{"compound": "tetragonal cesium lanthanum iodide Cs3LaI6", "space_group": "P42/m", "method": "r²SCAN+rVV10", "field gradient Vzz (La) [×10²¹ V/m²]": -2.25, "field gradient's asymmetry (La)": 0.48, "quadrupole coupling size (La) [MHz]": 11.2, "highest NQR line (La) [MHz]": 2.34}
{"compound": "infinite-layer NiLaO2", "system": "for T = 300 K", "method": "r²SCAN+U", "median free path (heat carriers) [nm]": 6.9, "median speed (heat carriers) [km/s]": 3.1, "median lifetime (heat carriers) [ps]": 3.2}
{"compound": "monoclinic Zr2Au3Al2 intermetallic", "space_group": "C2/m", "method": "r2SCAN", "quadrupole coupling size (Al) [MHz]": 3.82, "highest NQR line (Al) [MHz]": 1.05}
{"compound": "Sc8Fe2Ag", "space_group": "Imm2", "method": "r2SCAN", "remark": "metallic, and in good metals electrons carry most of the heat", "bulk over shear modulus": 2.34, "longitudinal sound speed [km/s]": 4.96, "transverse sound speed [km/s]": 2.59, "mean sound speed [km/s]": 2.89, "Debye temperature [K]": 313, "minimum lattice thermal conductivity [W/(m K)]": 0.74}